Calculated properties

Mn₃K₄F₁₁ [P4mm] by r2SCAN+U -> unit cell volume (18 atoms) 287.3 Å³
VBiO₄ [Pbcn] by DFT-PBEsol -> unit cell volume (Z = 4) 314.6 Å³
MnZrSr₂O₆ [P4/mmm] by PET-OMat-S (machine-learned potential) (remark: not the ground state) -> unit cell volume 130.1 Å³, number of atoms in the cell 10
Ag₂KCs₃SbAs [Pm] by MACE-MPA-0 (machine-learned potential) -> unit cell volume (8 atoms) 312.0 Å³
L12 Pt₃Hf by SCAN -> unit cell volume 61.93 Å³, number of formula units Z 1, volume per atom 15.48 Å³
Pd₃S [Cmcm] by DFT-r2SCAN -> unit cell volume (16 atoms) 252.5 Å³
Tm₂O₂Se [P3̄m1] by SevenNet-l3i5 (machine-learned potential) -> unit cell volume 83.57 Å³, number of formula units Z 1
GaInAu₂Se₄ [I4̄2m] by rMS-RPBEl -> unit cell volume (16 atoms) 423.1 Å³, volume per atom 26.44 Å³
Ti₃Si₄ [I4/mmm] by optPBE-vdW -> unit cell volume 211.0 Å³, number of atoms in the cell 14
CaSn2F6 [P3] by r2SCAN+rVV10 -> unit cell volume 152.7 Å³, number of formula units Z 1, volume per atom 16.97 Å³
PtGe₂ [Pnnm] by PET-OMat-S (machine-learned potential) -> unit cell volume 109.2 Å³, number of atoms in the cell 6
In₂AlGa₃Zn₂ [Immm] by SevenNet-l3i5 (machine-learned potential) -> unit cell volume 321.8 Å³, number of formula units Z 2
Ni3As2 [P-4m2] by DFT-r2SCAN -> unit cell volume 68.45 Å³, number of atoms in the cell 5
SnTi₂N [P6₃/mmc] by DFT-r2SCAN -> unit cell volume 115.9 Å³, number of formula units Z 2, volume per atom 14.49 Å³
Sn₉Fe₂Sr [P6/mmm] by DFT-PBE -> unit cell volume 314.6 Å³, number of formula units Z 1
Hf₂MnS₄ [Fd3̄m] by DFT-r2SCAN -> unit cell volume (Z = 8) 1152 Å³, volume per atom 20.57 Å³